Q: What does DFT (r2SCAN) give for La 3d core-level photoemission in La3Cu3Sb4 (I-43d) (reference: fcc lanthanum, in space group 225)?
A: The core-level shift is 0.42 eV, the initial-state BE shift is -0.35 eV and the core-hole screening contribution to the binding energy shift is 0.77 eV.